First-principles data

Q: What does HSE06+D3 give for Ga2SeTe [R3m]?
A: The cell volume (hexagonal axes) is 312.6 Å³ and the number of atoms in the cell is 12.

Task: estimate the PBEsol result for AlPd4 [P2_13].
Answer: cell volume (Z = 4) 288.7 Å³

Q: What does HSE06 give for As3BiTi2 [Fmm2]?
A: The cell volume V is 440.6 Å³, the number of formula units Z is 4 and the volume per atom is 18.36 Å³.

Q: What does PBEsol give for PdPtSb2 [P-3m1]?
A: The volume of the unit cell (Z = 1) is 81.56 Å³.

Q: What does PBEsol give for MnNi2Pt [C2/m]?
A: The volume of the conventional unit cell is 96.75 Å³, the number of atoms in the cell is 8 and the volume per atom is 12.09 Å³.

Task: estimate the r2SCAN result for L12 MnZn3 (remark: not the ground state; doubtful).
Answer: conventional cell volume (4 atoms) 55.80 Å³ and volume per atom 13.95 Å³

Q: What does r2SCAN give for Ag4ClO4V [P4/nmm]?
A: The cell volume V (Z = 2) is 353.2 Å³.

Q: What does MACE-MPA-0 (machine-learned potential) give for LiNaNb2O6 [R3]?
A: The unit cell volume (hexagonal axes) is 359.7 Å³ and the number of atoms in the cell is 30.

Q: What does r2SCAN give for Cu2Gd4O [I4/mmm]?
A: The unit cell volume (14 atoms) is 310.5 Å³.

Task: estimate the PBE+U result for AgF7NaNi2 [C2/c].
Answer: unit cell volume (44 atoms) 562.8 Å³ and volume per atom 12.79 Å³

Q: What does r2SCAN+rVV10 give for Se5SnW [Pca2_1]?
A: The cell volume V is 1564 Å³ and the number of formula units Z is 8.

Task: estimate the PET-OMat-S (machine-learned potential) result for HfZr2 [P6/mmm].
Answer: conventional cell volume 68.40 Å³ and number of atoms in the cell 3

Q: What does r2SCAN give for AsCsGaH [P3m1]?
A: The conventional cell volume is 98.56 Å³ and the number of atoms in the cell is 4.

Task: estimate the HSE06 result for Cd3MgS2Se2 [R3m].
Answer: cell volume V (hexagonal axes) 636.4 Å³, number of formula units Z 3 and volume per atom 26.52 Å³

Task: estimate the PBE result for HInO2 [Pmn2_1].
Answer: unit cell volume 83.46 Å³, number of atoms in the cell 8 and volume per atom 10.43 Å³

Q: What does r2SCAN give for Co4HfSn6 [I-42m]?
A: The conventional cell volume (Z = 2) is 402.4 Å³ and the volume per atom is 18.29 Å³.